Calculated properties

When FeNaO₂ (Fd3̄m, no. 227) is calculated with r2SCAN+U, the m*_DOS,e is 3.30 m0, the smallest vertical gap to the next band up among states near the conduction band edge is 0.11 eV, the smallest principal value of the conduction-band effective mass tensor is 2.44 m0, the m*e along the heaviest axis is 2.44 m0, the energy of the next band above the CBM at the same k-point, relative to the CBM is 0.17 eV and the density of states effective mass of holes mdh is 8.59 m0. We ran r2SCAN+rVV10 on SnZnAg₂S₄ (I4̄, no. 82) and found that its m*_DOS,e is 0.16 m0, its smallest principal value of the conduction-band effective mass tensor is 0.15 m0, its m*e along the heaviest axis is 0.18 m0, its energy of the next band above the CBM at the same k-point, relative to the CBM is 1.91 eV, its density of states effective mass of holes mdh is 0.83 m0 and its hole effective mass in the lightest direction is 0.50 m0. We ran r2SCAN+D4 on Mo2AsTeSe3 (P-3m1) and found that its m*_DOS,e is 3.81 m0, its smallest vertical gap to the next band up among states near the conduction band edge is 0.00 eV, its smallest principal value of the conduction-band effective mass tensor is 0.59 m0, its energy of the next band above the CBM at the same k-point, relative to the CBM is 0.00 eV, its density of states effective mass of holes mdh is 1.49 m0 and its minimum VB1–VB2 splitting over states near the VBM is 0.00 eV. When V₂Tl₄O₇ (P3̄m1, no. 164) is calculated with r2SCAN, the m*_DOS,e is 3.74 m0, the smallest principal value of the conduction-band effective mass tensor is 1.32 m0, the m*e along the heaviest axis is 8.89 m0, the energy of the next band above the CBM at the same k-point, relative to the CBM is 0.00 eV, the density of states effective mass of holes mdh is 0.71 m0 and the hole effective mass in the lightest direction is 0.56 m0. We ran r2SCAN on SnTiBa₂O₆ (Fm3̄m, no. 225) and found that its m*_DOS,e is 9.589 m0, its smallest principal value of the conduction-band effective mass tensor is 3.56 m0, its m*e along the heaviest axis is 3.56 m0, its energy of the next band above the CBM at the same k-point, relative to the CBM is 0.06 eV, its density of states effective mass of holes mdh is 6.495 m0 and its hole effective mass in the lightest direction is 1.905 m0. When Zn₂GeSiAs₄ (P222₁, no. 17) is calculated with r2SCAN+rVV10, the m*_DOS,e is 0.35 m0, the smallest principal value of the conduction-band effective mass tensor is 0.19 m0, the m*e along the heaviest axis is 0.21 m0, the energy of the next band above the CBM at the same k-point, relative to the CBM is 0.03 eV, the density of states effective mass of holes mdh is 0.41 m0 and the hole effective mass in the lightest direction is 0.28 m0. When Hg₄B₆O₁₃ (I4̄3m, no. 217) is calculated with r2SCAN, the m*_DOS,e is 0.52 m0, the smallest principal value of the conduction-band effective mass tensor is 0.55 m0, the m*e along the heaviest axis is 0.55 m0, the energy of the next band above the CBM at the same k-point, relative to the CBM is 3.22 eV, the density of states effective mass of holes mdh is 28.68 m0 and the hole effective mass in the lightest direction is 13.34 m0. We ran r2SCAN+rVV10 on Bi₃SbBrCl₃ (C2/m, no. 12) and found that its m*_DOS,e is 0.36 m0, its smallest principal value of the conduction-band effective mass tensor is 0.15 m0, its m*e along the heaviest axis is 1.74 m0, its energy of the next band above the CBM at the same k-point, relative to the CBM is 0.19 eV, its density of states effective mass of holes mdh is 0.95 m0 and its hole effective mass in the lightest direction is 0.31 m0. When NiTl₂SiS₄ (I4/mcm, no. 140) is calculated with r2SCAN+rVV10, the m*_DOS,e is 1.325 m0, the smallest principal value of the conduction-band effective mass tensor is 0.145 m0, the m*e along the heaviest axis is 1.349 m0, the energy of the next band above the CBM at the same k-point, relative to the CBM is 0.46 eV, the density of states effective mass of holes mdh is 0.754 m0 and the hole effective mass in the lightest direction is 0.574 m0. We ran r2SCAN on AuNaO₂ (Cmcm, no. 63) and found that its m*_DOS,e is 1.66 m0, its smallest principal value of the conduction-band effective mass tensor is 0.47 m0, its m*e along the heaviest axis is 3.22 m0, its energy of the next band above the CBM at the same k-point, relative to the CBM is 0.02 eV, its density of states effective mass of holes mdh is 2.62 m0 and its hole effective mass in the lightest direction is 1.26 m0. When GaAgTeSe (Pna2₁, no. 33) is calculated with r2SCAN+rVV10, the m*_DOS,e is 0.09 m0, the smallest principal value of the conduction-band effective mass tensor is 0.09 m0, the m*e along the heaviest axis is 0.11 m0, the energy of the next band above the CBM at the same k-point, relative to the CBM is 0.95 eV, the density of states effective mass of holes mdh is 1.21 m0 and the hole effective mass in the lightest direction is 0.45 m0. We ran r2SCAN+D4 on NbON (Pmmn, no. 59) and found that its m*_DOS,e is 1.96 m0, its smallest vertical gap to the next band up among states near the conduction band edge is 0.92 eV, its smallest principal value of the conduction-band effective mass tensor is 0.17 m0, its energy of the next band above the CBM at the same k-point, relative to the CBM is 1.01 eV, its density of states effective mass of holes mdh is 1.45 m0 and its minimum VB1–VB2 splitting over states near the VBM is 0.43 eV.